DFT-r2SCAN predicts that BaHf(BO3)2 [R-3c] has an rms displacement of Ba along c at 298 K of 0.104 angstrom, an rms displacement of Ba perpendicular to c at 298 K of 0.097 angstrom, an rms displacement of Hf along c at 298 K of 0.087 angstrom, an rms displacement of Hf perpendicular to c at 298 K of 0.066 angstrom, an rms displacement of B along c at 298 K of 0.092 angstrom and an rms displacement of B perpendicular to c at 298 K of 0.079 angstrom.
r²SCAN+rVV10 predicts that ZnGeSe2 [No. 156] has an rms displacement of Zn along c at 298 K of 0.119 angstrom, an rms displacement of Zn perpendicular to c at 298 K of 0.110 angstrom, an rms displacement of Ge along c at 298 K of 0.114 angstrom, an rms displacement of Ge perpendicular to c at 298 K of 0.122 angstrom, an rms displacement of Se along c at 298 K of 0.108 angstrom and an rms displacement of Se perpendicular to c at 298 K of 0.102 angstrom.
DFT-r2SCAN gives CaYAgSe3 [No. 11] a square root of the a-axis mean-square displacement of Y at 298 K of 0.095 angstrom, a root mean square displacement (RMSD) of Y along the crystallographic b axis at 298 K of 0.085 angstrom, an rms displacement of Y along c at 298 K of 0.101 angstrom, a square root of the a-axis mean-square displacement of Se at 298 K of 0.103 angstrom, a root mean square displacement (RMSD) of Se along the crystallographic b axis at 298 K of 0.097 angstrom and an rms displacement of Se along c at 298 K of 0.102 angstrom.
r²SCAN+rVV10 predicts that BaAgScTe3 [No. 63] has a square root of the a-axis mean-square displacement of Ag at 298 K of 0.148 angstrom, a root mean square displacement (RMSD) of Ag along the crystallographic b axis at 298 K of 0.135 angstrom, an rms displacement of Ag along c at 298 K of 0.132 angstrom, a square root of the a-axis mean-square displacement of Ba at 298 K of 0.100 angstrom, a root mean square displacement (RMSD) of Ba along the crystallographic b axis at 298 K of 0.122 angstrom and an rms displacement of Ba along c at 298 K of 0.131 angstrom.
r²SCAN+U gives TbFeO3 [No. 62] a square root of the a-axis mean-square displacement of Tb at 298 K of 0.062 angstrom, a root mean square displacement (RMSD) of Tb along the crystallographic b axis at 298 K of 0.070 angstrom, an rms displacement of Tb along c at 298 K of 0.069 angstrom, a square root of the a-axis mean-square displacement of Fe at 298 K of 0.063 angstrom, a root mean square displacement (RMSD) of Fe along the crystallographic b axis at 298 K of 0.061 angstrom and an rms displacement of Fe along c at 298 K of 0.063 angstrom.
DFT-r2SCAN gives LaCuW2O8 [No. 2] a square root of the a-axis mean-square displacement of W at 298 K of 0.068 angstrom, a root mean square displacement (RMSD) of W along the crystallographic b axis at 298 K of 0.070 angstrom, an rms displacement of W along c at 298 K of 0.076 angstrom, a square root of the a-axis mean-square displacement of O at 298 K of 0.092 angstrom, a root mean square displacement (RMSD) of O along the crystallographic b axis at 298 K of 0.097 angstrom and an rms displacement of O along c at 298 K of 0.102 angstrom.
r²SCAN+rVV10 gives BaInGeF [No. 129] an rms displacement of F along c at 298 K of 0.131 angstrom and an rms displacement of F perpendicular to c at 298 K of 0.120 angstrom.
DFT-r2SCAN gives YCr2Si2 [No. 139] an rms displacement of Y along c at 298 K of 0.071 angstrom, an rms displacement of Y perpendicular to c at 298 K of 0.067 angstrom, an rms displacement of Cr along c at 298 K of 0.063 angstrom, an rms displacement of Cr perpendicular to c at 298 K of 0.077 angstrom, an rms displacement of Si along c at 298 K of 0.071 angstrom and an rms displacement of Si perpendicular to c at 298 K of 0.074 angstrom.